Calculated properties

Q: What does r2SCAN meta-GGA give for beta-SrCN<sub>2</sub>?
A: The frequency of the strongest IR mode is 2040 cm^-1, the I<sub>IR</sub> of the strongest band is 3340 km/mol, the total IR intensity is 4130 km/mol and the maximum polar LO phonon wavenumber is 2187 cm^-1.

Q: What does r²SCAN and HSE06 give for Rb<sub>2</sub>TcF<sub>6</sub> (P-3m1, #164)?
A: The frequency of the strongest IR mode is 553 cm^-1, the I<sub>IR</sub> of the strongest band is 1059 km/mol, the total IR intensity is 1883 km/mol and the maximum polar LO phonon wavenumber is 625 cm^-1.

Q: What does r2SCAN meta-GGA give for ZnInPS (R3m, #160)?
A: The frequency of the strongest IR mode is 206 cm^-1, the I<sub>IR</sub> of the strongest band is 479 km/mol, the total IR intensity is 1352 km/mol and the maximum polar LO phonon wavenumber is 366 cm^-1.

Q: What does r²SCAN+U and HSE06 give for Ba4CoRe2O12 (R-3m)?
A: The frequency of the strongest IR mode is 319 cm^-1, the I<sub>IR</sub> of the strongest band is 4700 km/mol, the total IR intensity is 18532 km/mol and the maximum polar LO phonon wavenumber is 843 cm^-1.

Task: estimate the r2SCAN meta-GGA result for Mg3MoN4 (Pmn21).
Answer: frequency of the strongest IR mode 694 cm^-1, I<sub>IR</sub> of the strongest band 2059 km/mol, total IR intensity 8199 km/mol and maximum polar LO phonon wavenumber 882 cm^-1

Q: What does r²SCAN+rVV10 and r²SCAN give for K<sub>4</sub>Au<sub>6</sub>S<sub>5</sub> (P-62c, #190)?
A: The frequency of the strongest IR mode is 150 cm^-1, the I<sub>IR</sub> of the strongest band is 187 km/mol, the total IR intensity is 1242 km/mol and the maximum polar LO phonon wavenumber is 350 cm^-1.

Q: What does r2SCAN meta-GGA give for BaAl<sub>2</sub>O<sub>4</sub> (P6<sub>3</sub>22, #182)?
A: The frequency of the strongest IR mode is 842 cm^-1, the I<sub>IR</sub> of the strongest band is 1364 km/mol, the total IR intensity is 4233 km/mol and the maximum polar LO phonon wavenumber is 980 cm^-1.

Task: estimate the r²SCAN+rVV10 and r²SCAN result for SrSc2Se4 (Cmcm).
Answer: frequency of the strongest IR mode 174 cm^-1, I<sub>IR</sub> of the strongest band 1198 km/mol, total IR intensity 3610 km/mol and maximum polar LO phonon wavenumber 311 cm^-1